Computed values

FeNiRh [I4mm] by r²SCAN + spin-orbit coupling => total spin magnetisation (μ₀M_spin) 1.55 T